When monoclinic B5CoO10Yb (space group P2_1/c) is calculated with r2SCAN+U, the number of electrons in occupied 5d states per Yb atom is 1.1, the band center ε_5d − E_VBM of occupied Yb states is -3.63 eV, the number of electrons in occupied 4f states per Yb atom is 13.1, the band center ε_4f − E_VBM of occupied Yb states is -1.72 eV, the number of electrons in occupied 3d states per Co atom is 7.2 and the band center ε_3d − E_VBM of occupied Co states is -2.22 eV.
When orthorhombic Ni2Sc5 (space group Ibam) is calculated with r²SCAN, the number of electrons in occupied 3d states per Sc atom is 1.9, the centre of gravity of the occupied Sc 3d states with respect to the Fermi energy is -1.36 eV, the number of electrons in occupied 3d states per Ni atom is 8.8 and the centre of gravity of the occupied Ni 3d states with respect to the Fermi energy is -2.12 eV.
When rhombohedral Ca3GaNi8 (space group R3m) is calculated with r²SCAN, the number of electrons in occupied 3d states per Ni atom is 9.0, the centre of gravity of the occupied Ni 3d states with respect to the Fermi energy is -1.72 eV, the number of electrons in occupied 4s states per Ga atom is 1.5, the centre of gravity of the occupied Ga 4s states with respect to the Fermi energy is -6.50 eV, the number of electrons in occupied 4p states per Ga atom is 2.5 and the centre of gravity of the occupied Ga 4p states with respect to the Fermi energy is -3.40 eV.
We ran r²SCAN on orthorhombic CoGe2Mg2Ru (space group Ibam) and found that its number of electrons in occupied 3d states per Co atom is 8.1, its centre of gravity of the occupied Co 3d states with respect to the Fermi energy is -1.74 eV, its number of electrons in occupied 4d states per Ru atom is 7.7, its centre of gravity of the occupied Ru 4d states with respect to the Fermi energy is -2.55 eV, its number of electrons in occupied 4s states per Ge atom is 1.5 and its centre of gravity of the occupied Ge 4s states with respect to the Fermi energy is -9.27 eV.
When Li4Ni3Co3Sn2O16 (space group Cm) is calculated with r2SCAN+U, the number of electrons in occupied 3d states per Ni atom is 8.0, the band center ε_3d − E_VBM of occupied Ni states is -3.76 eV, the number of electrons in occupied 3d states per Co atom is 7.1, the band center ε_3d − E_VBM of occupied Co states is -2.76 eV, the number of electrons in occupied 5s states per Sn atom is 0.6 and the band center ε_5s − E_VBM of occupied Sn states is -6.88 eV.
We ran r2SCAN+rVV10 on tetragonal Cs4S4V (space group P4_2/nmc) and found that its number of electrons in occupied 5p states per Cs atom is 6.0, its band center ε_5p − E_VBM of occupied Cs states is -9.50 eV, its number of electrons in occupied 3d states per V atom is 3.7, its band center ε_3d − E_VBM of occupied V states is -2.96 eV, its number of electrons in occupied 3p states per S atom is 5.0 and its band center ε_3p − E_VBM of occupied S states is -2.76 eV.
When triclinic I8NW2 (space group P-1) is calculated with r2SCAN+U+rVV10, the number of electrons in occupied 5d states per W atom is 4.2, the centre of gravity of the occupied W 5d states with respect to the Fermi energy is -3.22 eV, the number of electrons in occupied 2p states per N atom is 3.7, the centre of gravity of the occupied N 2p states with respect to the Fermi energy is -4.40 eV, the number of electrons in occupied 5p states per I atom is 5.1 and the centre of gravity of the occupied I 5p states with respect to the Fermi energy is -2.04 eV.
When orthorhombic Pu3Te4Y (space group Cmmm) is calculated with r2SCAN+rVV10, the number of electrons in occupied 5p states per Te atom is 4.2 and the centre of gravity of the occupied Te 5p states with respect to the Fermi energy is -4.01 eV.
We ran r²SCAN on cubic GeNiRuZn (space group F-43m) and found that its number of electrons in occupied 4s states per Ge atom is 1.4, its centre of gravity of the occupied Ge 4s states with respect to the Fermi energy is -10.34 eV, its number of electrons in occupied 4p states per Ge atom is 3.1 and its centre of gravity of the occupied Ge 4p states with respect to the Fermi energy is -5.08 eV.
We ran r2SCAN+rVV10 on C20H24N6NiO4 (space group P-1) and found that its number of electrons in occupied 2p states per C atom is 2.7, its band center ε_2p − E_VBM of occupied C states is -5.40 eV, its number of electrons in occupied 2p states per O atom is 4.5 and its band center ε_2p − E_VBM of occupied O states is -4.66 eV.
When Nb2Ir2GeSi (space group Pm) is calculated with r²SCAN, the number of electrons in occupied 4p states per Ge atom is 3.0, the band center ε_4p − E_VBM of occupied Ge states is -3.07 eV, the number of electrons in occupied 3p states per Si atom is 3.0 and the band center ε_3p − E_VBM of occupied Si states is -3.08 eV.
When tetragonal AuFrSe2 (space group P4/mbm) is calculated with r2SCAN+rVV10, the number of electrons in occupied 5d states per Au atom is 9.2, the band center ε_5d − E_VBM of occupied Au states is -4.28 eV, the number of electrons in occupied 4p states per Se atom is 4.7 and the band center ε_4p − E_VBM of occupied Se states is -2.07 eV.
When CuZn2GaSe4 (space group R3m) is calculated with r²SCAN, the number of electrons in occupied 3d states per Cu atom is 9.7, the centre of gravity of the occupied Cu 3d states with respect to the Fermi energy is -2.28 eV, the number of electrons in occupied 3d states per Zn atom is 10, the centre of gravity of the occupied Zn 3d states with respect to the Fermi energy is -8.11 eV, the number of electrons in occupied 4s states per Ga atom is 1.2 and the centre of gravity of the occupied Ga 4s states with respect to the Fermi energy is -8.38 eV.
We ran r²SCAN on monoclinic AuPd8Sb2 (space group Cm) and found that its number of electrons in occupied 4d states per Pd atom is 9.4, its centre of gravity of the occupied Pd 4d states with respect to the Fermi energy is -2.75 eV, its number of electrons in occupied 5d states per Au atom is 9.8, its centre of gravity of the occupied Au 5d states with respect to the Fermi energy is -3.73 eV, its number of electrons in occupied 5s states per Sb atom is 1.5 and its centre of gravity of the occupied Sb 5s states with respect to the Fermi energy is -10.39 eV.
We ran r²SCAN on tetragonal MgP2 (space group P4_32_12) and found that its number of electrons in occupied 3p states per P atom is 3.9 and its band center ε_3p − E_VBM of occupied P states is -2.85 eV.
We ran r²SCAN on hexagonal CLu2Te (space group P6_3/mmc) and found that its number of electrons in occupied 5d states per Lu atom is 2.0, its number of electrons in occupied 4f states per Lu atom is 14, its centre of gravity of the occupied Lu 4f states with respect to the Fermi energy is -4.73 eV, its number of electrons in occupied 2p states per C atom is 3.4, its centre of gravity of the occupied C 2p states with respect to the Fermi energy is -2.02 eV and its number of electrons in occupied 5s states per Te atom is 1.6.
We ran r²SCAN on tetragonal FeMo4Ta5 (space group P4/mmm) and found that its number of electrons in occupied 5d states per Ta atom is 3.9, its centre of gravity of the occupied Ta 5d states with respect to the Fermi energy is -2.24 eV, its number of electrons in occupied 4d states per Mo atom is 5.3, its centre of gravity of the occupied Mo 4d states with respect to the Fermi energy is -2.09 eV, its number of electrons in occupied 3d states per Fe atom is 6.8 and its centre of gravity of the occupied Fe 3d states with respect to the Fermi energy is -2.14 eV.
When monoclinic ClF4LiNp (space group C2/m) is calculated with r2SCAN+U, the number of electrons in occupied 2p states per F atom is 5.5 and the band center ε_2p − E_VBM of occupied F states is -3.65 eV.
We ran r²SCAN on Ca2ZrNbN4 (space group P2/m) and found that its number of electrons in occupied 4d states per Zr atom is 2.2, its centre of gravity of the occupied Zr 4d states with respect to the Fermi energy is -4.44 eV, its number of electrons in occupied 4d states per Nb atom is 3.1, its centre of gravity of the occupied Nb 4d states with respect to the Fermi energy is -4.52 eV, its number of electrons in occupied 2p states per N atom is 4.4 and its centre of gravity of the occupied N 2p states with respect to the Fermi energy is -4.03 eV.
When monoclinic CuIrS4 (space group P2_1/c) is calculated with r²SCAN, the number of electrons in occupied 3d states per Cu atom is 9.7, the centre of gravity of the occupied Cu 3d states with respect to the Fermi energy is -2.82 eV, the number of electrons in occupied 5d states per Ir atom is 7.6, the centre of gravity of the occupied Ir 5d states with respect to the Fermi energy is -4.60 eV, the number of electrons in occupied 3p states per S atom is 4.3 and the centre of gravity of the occupied S 3p states with respect to the Fermi energy is -5.80 eV.
When monoclinic NiPPt (space group P2_1/m) is calculated with r²SCAN, the number of electrons in occupied 3d states per Ni atom is 8.8, the centre of gravity of the occupied Ni 3d states with respect to the Fermi energy is -2.38 eV, the number of electrons in occupied 5d states per Pt atom is 8.8, the centre of gravity of the occupied Pt 5d states with respect to the Fermi energy is -4.01 eV, the number of electrons in occupied 3p states per P atom is 3.6 and the centre of gravity of the occupied P 3p states with respect to the Fermi energy is -5.71 eV.
We ran r2SCAN+rVV10 on C10H8F2O2 (space group P-1) and found that its number of electrons in occupied 2p states per F atom is 5.3 and its band center ε_2p − E_VBM of occupied F states is -5.25 eV.
When orthorhombic B4Fe2Rh3Y2 (space group Fmmm) is calculated with r²SCAN, the number of electrons in occupied 4d states per Y atom is 1.9, the centre of gravity of the occupied Y 4d states with respect to the Fermi energy is -2.93 eV, the number of electrons in occupied 3d states per Fe atom is 6.7, the centre of gravity of the occupied Fe 3d states with respect to the Fermi energy is -2.78 eV, the number of electrons in occupied 4d states per Rh atom is 8.2 and the centre of gravity of the occupied Rh 4d states with respect to the Fermi energy is -3.88 eV.
We ran r²SCAN on cubic Zn22Zr (space group Fd-3m) and found that its number of electrons in occupied 4d states per Zr atom is 4.2, its centre of gravity of the occupied Zr 4d states with respect to the Fermi energy is -1.90 eV, its number of electrons in occupied 3d states per Zn atom is 10 and its centre of gravity of the occupied Zn 3d states with respect to the Fermi energy is -7.95 eV.
We ran r²SCAN on CoPt2Sn4 (space group R-3m) and found that its number of electrons in occupied 3d states per Co atom is 7.8, its centre of gravity of the occupied Co 3d states with respect to the Fermi energy is -2.13 eV, its number of electrons in occupied 5d states per Pt atom is 9.0, its centre of gravity of the occupied Pt 5d states with respect to the Fermi energy is -4.05 eV, its number of electrons in occupied 5s states per Sn atom is 1.5 and its centre of gravity of the occupied Sn 5s states with respect to the Fermi energy is -7.60 eV.
We ran r²SCAN on tetragonal Al5CePt (space group P4/mmm) and found that its number of electrons in occupied 3p states per Al atom is 1.9 and its centre of gravity of the occupied Al 3p states with respect to the Fermi energy is -3.43 eV.
We ran r²SCAN on tetragonal AlNi4Zr5 (space group P4/m) and found that its number of electrons in occupied 4d states per Zr atom is 3.1, its centre of gravity of the occupied Zr 4d states with respect to the Fermi energy is -2.15 eV, its number of electrons in occupied 3d states per Ni atom is 8.8, its centre of gravity of the occupied Ni 3d states with respect to the Fermi energy is -2.36 eV, its number of electrons in occupied 3p states per Al atom is 2.4 and its centre of gravity of the occupied Al 3p states with respect to the Fermi energy is -2.70 eV.
When triclinic C8H14Cl2N10 (space group P-1) is calculated with r2SCAN+rVV10, the number of electrons in occupied 2p states per C atom is 2.4, the band center ε_2p − E_VBM of occupied C states is -5.77 eV, the number of electrons in occupied 1s states per H atom is 0.5, the band center ε_1s − E_VBM of occupied H states is -7.36 eV, the number of electrons in occupied 2p states per N atom is 3.6 and the band center ε_2p − E_VBM of occupied N states is -5.99 eV.
We ran r²SCAN on monoclinic AsO3Sr (space group Cm) and found that its number of electrons in occupied 4s states per As atom is 0.9, its band center ε_4s − E_VBM of occupied As states is -7.86 eV, its number of electrons in occupied 4p states per As atom is 1.5, its band center ε_4p − E_VBM of occupied As states is -4.60 eV, its number of electrons in occupied 2p states per O atom is 5.1 and its band center ε_2p − E_VBM of occupied O states is -3.07 eV.
We ran r²SCAN on tetragonal As4La2Rh3Sc (space group P-4m2) and found that its number of electrons in occupied 5d states per La atom is 2.1, its centre of gravity of the occupied La 5d states with respect to the Fermi energy is -2.78 eV, its number of electrons in occupied 4f states per La atom is 0.2, its centre of gravity of the occupied La 4f states with respect to the Fermi energy is -1.76 eV, its number of electrons in occupied 3d states per Sc atom is 1.8 and its centre of gravity of the occupied Sc 3d states with respect to the Fermi energy is -2.17 eV.
When cubic B6Mg4O13 (space group I-43m) is calculated with r²SCAN, the number of electrons in occupied 2p states per B atom is 1.1, the band center ε_2p − E_VBM of occupied B states is -5.38 eV, the number of electrons in occupied 2p states per O atom is 5.1 and the band center ε_2p − E_VBM of occupied O states is -2.74 eV.
We ran r²SCAN on Na2Pt(SeO3)2 (space group C2/m) and found that its number of electrons in occupied 5d states per Pt atom is 8.3, its band center ε_5d − E_VBM of occupied Pt states is -1.48 eV, its number of electrons in occupied 4p states per Se atom is 2.1, its band center ε_4p − E_VBM of occupied Se states is -5.86 eV, its number of electrons in occupied 2p states per O atom is 4.8 and its band center ε_2p − E_VBM of occupied O states is -3.95 eV.